DFT results

At the HSE06 level, HgSnSTe (space group P2/m) (on the lattice of PbSnSTe) shows a calculated band-gap energy of 0.00 eV.
According to r2SCAN+rVV10 shifted to the HSE06 gap, As1 Se4 Y1 (space group P-1, no. 2) has a refractive index extrapolated to infinite wavelength of 2.72, an optical permittivity ε_opt of 7.40, an optical constant n at 589 nm of 3.17, a birefringence in the long-wavelength limit of 0.299, a birefringence at 589 nm of 0.416 and a direct absorption edge (α = 1 μm⁻¹) of 1.69 eV.
At the r2SCAN level, Hf1 Pt2 Zn1 (space group Pmmn, no. 59) shows a reflectance at 450 nm of 48 %, a reflectance at 550 nm of 52 %, a reflectance at 633 nm of 55 % and a reflectance at 650 nm of 55 %.
According to HSE06, Fe1 Pt1 (space group Pmma, no. 51) has a calculated band-gap energy of 0.00 eV. When Fe1 Pt1 (P4/mmm) is measured, the band gap is 0 eV (metallic, no gap).
At the HSE06+BSE level, a two-dimensional (2D) nanosheet of Pt1 S2 Se2 Sn1 (space group C2/m, no. 12) (1-layer slab) shows a lowest direct exciton binding energy of 0.678 eV and a spectral position of the lowest-energy bright exciton of 1.849 eV.
At the r2SCAN level, Ge1 In2 S1 (space group I-42d, no. 122) shows a calculated band-gap energy of 0.33 eV.
At the HSE06 level, Ag1 Al4 Co3 (space group P3m1, no. 156) shows a calculated band-gap energy of 0.00 eV.
At the r2SCAN level, Fe1 Ge3 Mn5 (space group P63/mcm, no. 193) shows a shear modulus of 46 GPa and a Young's modulus of 119 GPa.